Calculated properties

The (010) face of NbFeP (Pnma) (7.1 Å thick film) was studied in PBEsol+DMFT, where its electronic heat capacity coefficient γ equals 10.002 mJ/(mol K²).
Within r2SCAN, harmonic, Sr3Ga2O6 (I4/mmm) is found to have a ratio of the lowest phonon gap's upper edge to its lower (1 if there is no gap) by r2SCAN of 1, a zero-point energy by r2SCAN of 54.0 meV per atom and a vibrational entropy at 298 K by r2SCAN of 254 J/(mol K).
TiCo2Ni6 (C2/m) was studied in DFT (r2SCAN), where its energy above hull equals 110 meV/atom, its cohesive energy equals 4.78 eV/atom, its states at Fermi level equals 0.99 per eV per atom, its unenhanced Sommerfeld coefficient equals 21.06 mJ/(mol K²) and its density equals 8.63 g/cm³.
Within r2SCAN, quasi-harmonic to first order, at constant pressure, with the electrons' part, if any, HfTa2Co2CuInSn2 (P3m1) is found to have a heat capacity at constant pressure at 300 K by r2SCAN of 213.3 J/(mol K).
Co4Al3Sn (P4/mmm) was studied in PBEsol+DMFT, where its electronic heat capacity coefficient γ equals 13.440 mJ/(mol K²).
perovskite BiRhO3 was studied in DFT (r2SCAN), where its isochoric heat capacity (50 K) equals 22.0 J/(mol K), its isochoric heat capacity (100 K) equals 48.5 J/(mol K), its isochoric heat capacity (200 K) equals 84.0 J/(mol K), its isochoric heat capacity (298 K) equals 101.5 J/(mol K), its isochoric heat capacity (600 K) equals 118.0 J/(mol K) and its isochoric heat capacity (1000 K) equals 122.0 J/(mol K).
Within r2SCAN, harmonic, at constant volume, Fe6CoGe (R-3m) is found to have a harmonic heat capacity at 298 K by r2SCAN of 181.6 J/(mol K).
Within DFT (r2SCAN), Cs2Hg3CdF12 (R-3m) is found to have an energy above hull of 59 meV/atom, a cohesive energy of 2.71 eV/atom, a states at Fermi level of 0.23 per eV per atom, an unenhanced Sommerfeld coefficient of 9.9 mJ/(mol K²), a density of 5.35 g/cm³ and a formation energy with spin-orbit coupling of -1.913 eV/atom.
Ni3FeS4 (P-43m) was studied in DFT (r2SCAN), where its energy above hull equals 43 meV/atom, its cohesive energy equals 4.26 eV/atom, its states at Fermi level equals 0.50 per eV per atom, its unenhanced Sommerfeld coefficient equals 9.44 mJ/(mol K²) and its density equals 4.39 g/cm³.
Within r2SCAN+rVV10, Ba8PtN2 (C2/m) is found to have an energy above hull of 60 meV/atom, a cohesive energy of 3.53 eV/atom, a states at Fermi level of 0.46 per eV per atom, an unenhanced Sommerfeld coefficient of 11.9 mJ/(mol K²), a density of 3.98 g/cm³ and a formation energy with spin-orbit coupling of -0.469 eV/atom.
Within PBEsol+DMFT, ScNiP (Pnma) is found to have an electronic heat capacity coefficient γ of 0.465 mJ/(mol K²).
Within DFT (r2SCAN), Sc4Ru7Ge6 (Im-3m) is found to have a vibrational entropy (50 K) of 39 J/(mol K), a vibrational entropy (100 K) of 162 J/(mol K), a vibrational entropy (200 K) of 382 J/(mol K), a vibrational entropy (298 K) of 537 J/(mol K), a vibrational entropy (600 K) of 823 J/(mol K) and a vibrational entropy (1000 K) of 1037 J/(mol K).
Be5Ti (P6/mmm) (in the unit cell of Be5Zr) was studied in PBEsol+DMFT, where its electronic heat capacity coefficient γ equals 6.876 mJ/(mol K²).
Within DFT (r2SCAN), LaZn3Al (I4mm) is found to have an energy above hull of 19 meV/atom, a cohesive energy of 2.81 eV/atom, a states at Fermi level of 0.39 per eV per atom, an unenhanced Sommerfeld coefficient of 4.60 mJ/(mol K²) and a density of 6.09 g/cm³.
AgPtF6 (P-1) was studied in DFT (r2SCAN), where its vibrational entropy (50 K) equals 30.4 J/(mol K), its vibrational entropy (100 K) equals 76.0 J/(mol K), its vibrational entropy (200 K) equals 156.8 J/(mol K), its vibrational entropy (298 K) equals 218.4 J/(mol K), its vibrational entropy (600 K) equals 344.0 J/(mol K) and its vibrational entropy (1000 K) equals 442.4 J/(mol K).
BiCO3 (R-3m) was studied in r2SCAN+rVV10, where its vibrational entropy (50 K) equals 16.0 J/(mol K), its vibrational entropy (100 K) equals 43.0 J/(mol K), its vibrational entropy (200 K) equals 85.5 J/(mol K), its vibrational entropy (298 K) equals 116.0 J/(mol K), its vibrational entropy (600 K) equals 181.5 J/(mol K) and its vibrational entropy (1000 K) equals 238.0 J/(mol K).
LaCoPt (Imma) was studied in PBEsol+DMFT, where its electronic heat capacity coefficient γ equals 16.026 mJ/(mol K²).
AgNi(SO4)2 (P-1) was studied in r2SCAN+U, where its isochoric heat capacity (50 K) equals 43 J/(mol K), its isochoric heat capacity (100 K) equals 94 J/(mol K), its isochoric heat capacity (200 K) equals 158 J/(mol K), its isochoric heat capacity (298 K) equals 199 J/(mol K), its isochoric heat capacity (600 K) equals 259 J/(mol K) and its isochoric heat capacity (1000 K) equals 282 J/(mol K).
Within DFT (r2SCAN), PrZn2 (Imma) is found to have a vibrational entropy (50 K) of 19.2 J/(mol K), a vibrational entropy (100 K) of 52.8 J/(mol K), a vibrational entropy (200 K) of 98.4 J/(mol K), a vibrational entropy (298 K) of 127.2 J/(mol K), a vibrational entropy (600 K) of 178.8 J/(mol K) and a vibrational entropy (1000 K) of 216.9 J/(mol K).
Within r2SCAN+U, Ca2CoF6 (P2_1/c) is found to have a vibrational entropy (50 K) of 14.4 J/(mol K), a vibrational entropy (100 K) of 55.8 J/(mol K), a vibrational entropy (200 K) of 146.7 J/(mol K), a vibrational entropy (298 K) of 219.6 J/(mol K), a vibrational entropy (600 K) of 365.4 J/(mol K) and a vibrational entropy (1000 K) of 477.0 J/(mol K).
Gd3Rh2Cd3 (P-62m) was studied in DFT (r2SCAN), where its energy above hull equals 1 meV/atom, its cohesive energy equals 3.83 eV/atom, its states at Fermi level equals 0.51 per eV per atom, its unenhanced Sommerfeld coefficient equals 9.52 mJ/(mol K²) and its density equals 9.21 g/cm³.
Pd2ZrAl (R-3m) was studied in DFT (r2SCAN), where its energy above hull equals 22 meV/atom, its cohesive energy equals 5.20 eV/atom, its states at Fermi level equals 0.52 per eV per atom, its unenhanced Sommerfeld coefficient equals 4.92 mJ/(mol K²) and its density equals 8.27 g/cm³.
Within PBEsol+DMFT, PtPdAgIn (Pmmm) is found to have an electronic heat capacity coefficient γ of 2.160 mJ/(mol K²).
Within PBEsol+DMFT, YRu2GeAs (I4mm) is found to have an electronic heat capacity coefficient γ of 4.315 mJ/(mol K²).